Computed values

When TcKRb2O4 (space group I-4, #82) is calculated with DFT (LDA), the unit cell volume (Z = 2) is 296.5 Å³.
When Hg2TlF3 (space group P4/nmm, #129) is calculated with DFT (PBE), the cell volume V (12 atoms) is 261.5 Å³ and the volume per atom is 21.79 Å³.
When Zr2VCN2 (space group Imm2) is calculated with MACE-MPA-0 (machine-learned potential), the volume of the unit cell (Z = 2) is 137.1 Å³.
When CaLa2Al2 (space group Cmmm) is calculated with mBEEF, the volume of the unit cell (Z = 2) is 329.0 Å³.
We ran DFT (PBEsol) on KNiO6I (space group P312) and found that its unit-cell volume is 129.5 Å³ and its number of atoms in the cell is 9.
When Co4Sb3AsS4 (space group P1, #1) is calculated with DFT (PBEsol), the volume of the conventional unit cell is 185.8 Å³ and the number of atoms in the cell is 12.
We ran GFN1-xTB (tight binding) on ReMo3S8 (space group P-6m2, #187) (remark: doubtful: it relaxed to a cell whose proportions differ from the given one's by over 8%) and found that its unit-cell volume is 213.0 Å³ and its number of atoms in the cell is 12.
When Hf2ZrRh (space group P4/mmm) is calculated with DFT (PBEsol), the cell volume (Z = 1) is 76.63 Å³ and the volume per atom is 19.16 Å³.
We ran hybrid DFT (HSE06) on AgLi5As2 (space group P-4m2, #115) and found that its conventional cell volume (8 atoms) is 118.5 Å³.
We ran DFT (r2SCAN) on TiGeO4 (space group I-4m2, #119) and found that its cell volume V is 131.7 Å³ and its number of formula units Z is 2.
We ran r2SCAN+rVV10 on Bi2PbBa2 (space group Immm, #71) and found that its volume of the conventional unit cell is 384.7 Å³, its number of atoms in the cell is 10 and its volume per atom is 38.47 Å³.
When Cu2MgGeSe4 (space group I-42m, #121) is calculated with PET-OMat-S (machine-learned potential), the unit cell volume is 372.4 Å³ and the number of formula units Z is 2.
When ZnMgO2 (space group P4/nmm, #129) is calculated with rMS-RPBEl, the unit cell volume is 79.52 Å³ and the number of formula units Z is 2.
We ran SevenNet-l3i5 (machine-learned potential) on NiW5 (space group Cmmm, #65) and found that its cell volume V (Z = 2) is 185.9 Å³.
When VGeSi (space group I4mm, #107) is calculated with DFT (PBEsol), the cell volume V is 80.32 Å³ and the number of atoms in the cell is 6.
When Os (space group P63/mmc) is calculated with DFT (PBE), the cell volume V is 28.55 Å³ and the number of atoms in the cell is 2.
When Be4PtLa (space group P-6m2, #187) is calculated with DFT (r2SCAN), the volume of the unit cell (Z = 1) is 86.10 Å³.
We ran HISS on Ba4Sc4As3P (space group I4mm) and found that its volume of the conventional unit cell is 797.0 Å³ and its number of formula units Z is 2.
When GeSi2N4 (space group Pm, #6) is calculated with MACE-MPA-0 (machine-learned potential), the cell volume V (14 atoms) is 157.3 Å³ and the volume per atom is 11.23 Å³.
We ran DFT (r2SCAN) on Zr4Pt2C (space group Fd-3m) and found that its volume of the conventional unit cell is 1990 Å³ and its number of formula units Z is 16.
When Al4Cu (space group I4/m, #87) is calculated with DFT (LDA), the unit cell volume (10 atoms) is 145.4 Å³.
When VPd (space group Pm-3m, #221) is calculated with vdW-DF2, the unit cell volume is 32.60 Å³ and the number of atoms in the cell is 2.
When Sc2WO6 (space group P2/c) is calculated with DFT (r2SCAN), the unit cell volume (Z = 4) is 391.7 Å³.
We ran DFT (r2SCAN) on Fe5Si3 (space group Pbam, #55) and found that its conventional cell volume is 179.8 Å³ and its number of atoms in the cell is 16.
When V5Sr5Si6 (space group Cm, #8) is calculated with DFT (PBEsol), the unit cell volume (Z = 2) is 746.6 Å³ and the volume per atom is 23.33 Å³.
When NiTl2GeO5 (space group P-1, #2) is calculated with r2SCAN+U, the unit-cell volume is 515.5 Å³ and the number of atoms in the cell is 36.
We ran PET-OMat-S (machine-learned potential) on Co2CuAuAs2 (space group P-4m2, #115) and found that its unit-cell volume is 87.32 Å³, its number of formula units Z is 1 and its volume per atom is 14.55 Å³.
We ran DFT (r2SCAN) on Sn3Nb4 (space group I4/mmm, #139) and found that its unit cell volume (14 atoms) is 274.6 Å³.
When TiPdAl (space group P63/mmc) is calculated with LAK, the cell volume is 94.84 Å³ and the number of formula units Z is 2.
When rock salt potassium iodide is calculated with DFT (LDA), the volume of the unit cell is 319.5 Å³ and the number of formula units Z is 4.
We ran rev-vdW-DF2 on Ga2Se2Te (space group R-3m) and found that its unit-cell volume (hexagonal axes) is 356.7 Å³, its number of formula units Z is 3 and its volume per atom is 23.78 Å³.
We ran DFT (r2SCAN) on TaRh2Ge (space group Cmcm, #63) and found that its unit cell volume is 243.0 Å³ and its number of formula units Z is 4.